DFT results

formula & symmetry & case & method & r2SCAN+rVV10 work of adhesion Wad with Mg(0001) [J/m2] \\
\hline
Y2Sn & Pnma & partner: Mg(0001), face: (2 1 0) & r2SCAN+rVV10 & 1.49 \\